Within DFT (r2SCAN), Fe₂RhIr₃ in Cmcm is found to have an energy above the hull (EAH) of 38 meV per atom, a cohesive energy (E_coh) of 6.14 eV per atom, a Fermi-level density of states of 0.59 per eV per atom, a bare Sommerfeld coefficient of 8.40 mJ/(mol K²), a density of 16.13 g cm⁻³ and an E_form (SOC) of -0.124 eV per atom.
Within DFT (r2SCAN), HfTa₃Cr₈ in P3m1 is found to have an energy above the hull (EAH) of 78 meV per atom, a cohesive energy (E_coh) of 4.77 eV per atom, a Fermi-level density of states of 0.64 per eV per atom, a bare Sommerfeld coefficient of 18.1 mJ/(mol K²), a density of 11.32 g cm⁻³ and an E_form (SOC) of 0.071 eV per atom.
Within DFT (r2SCAN), Pd₂Cu₂Ag₃ in Cmmm is found to have an energy above the hull (EAH) of 52 meV per atom, a cohesive energy (E_coh) of 3.55 eV per atom, a Fermi-level density of states of 0.30 per eV per atom, a bare Sommerfeld coefficient of 4.90 mJ/(mol K²) and a density of 10.5 g cm⁻³.
HfTa₃Mo₄ in P4/mmm was studied in DFT (r2SCAN), where its energy above the hull (EAH) equals 55 meV per atom, its cohesive energy (E_coh) equals 6.72 eV per atom, its Fermi-level density of states equals 0.96 per eV per atom, its bare Sommerfeld coefficient equals 18.16 mJ/(mol K²), its density equals 13.53 g cm⁻³ and its E_form (SOC) equals -0.131 eV per atom.
Ni₁₂GaAs₃ in P4/mmm was studied in DFT (r2SCAN), where its energy above the hull (EAH) equals 48 meV per atom, its cohesive energy (E_coh) equals 4.38 eV per atom, its Fermi-level density of states equals 0.60 per eV per atom, its bare Sommerfeld coefficient equals 22.7 mJ/(mol K²) and its density equals 9.30 g cm⁻³.
Within DFT (r2SCAN), Zr₂TiSi₂ in P4/mbm is found to have an energy above the hull (EAH) of 21 meV per atom, a cohesive energy (E_coh) of 5.98 eV per atom, a Fermi-level density of states of 0.39 per eV per atom, a bare Sommerfeld coefficient of 4.60 mJ/(mol K²) and a density of 5.35 g cm⁻³.
Within DFT (r2SCAN), Ca3Ni2Al2 in Pbcm is found to have an energy above the hull (EAH) of 96 meV per atom, a cohesive energy (E_coh) of 3.54 eV per atom, a Fermi-level density of states of 0.60 per eV per atom, a bare Sommerfeld coefficient of 9.80 mJ/(mol K²) and a density of 3.17 g cm⁻³.
Tc₂O₃Cl₄ in C2/m was studied in r²SCAN+rVV10, where its energy above the hull (EAH) equals 0.0 meV per atom, its cohesive energy (E_coh) equals 4.26 eV per atom, its Fermi-level density of states equals 0.11 per eV per atom, its bare Sommerfeld coefficient equals 2.34 mJ/(mol K²) and its density equals 3.52 g cm⁻³.
Ca₂Zn₂Sn₃ in Cmcm was studied in DFT (r2SCAN), where its energy above the hull (EAH) equals 81 meV per atom, its cohesive energy (E_coh) equals 2.84 eV per atom, its Fermi-level density of states equals 0.26 per eV per atom, its bare Sommerfeld coefficient equals 4.34 mJ/(mol K²), its density equals 5.41 g cm⁻³ and its E_form (SOC) equals -0.426 eV per atom.
Within DFT (r2SCAN), CaPdAl₃ in Pnma is found to have an energy above the hull (EAH) of 54 meV per atom, a cohesive energy (E_coh) of 3.98 eV per atom, a Fermi-level density of states of 0.29 per eV per atom, a bare Sommerfeld coefficient of 3.45 mJ/(mol K²) and a density of 3.91 g cm⁻³.
TiPd8Ge2 in C2/m was studied in DFT (r2SCAN), where its energy above the hull (EAH) equals 52 meV per atom, its cohesive energy (E_coh) equals 4.60 eV per atom, its Fermi-level density of states equals 0.34 per eV per atom, its bare Sommerfeld coefficient equals 8.9 mJ/(mol K²) and its density equals 10.48 g cm⁻³.
Ti₂CrRh₅ in Pbam was studied in DFT (r2SCAN), where its energy above the hull (EAH) equals 11 meV per atom, its cohesive energy (E_coh) equals 5.63 eV per atom, its Fermi-level density of states equals 0.69 per eV per atom, its bare Sommerfeld coefficient equals 12.96 mJ/(mol K²) and its density equals 9.79 g cm⁻³.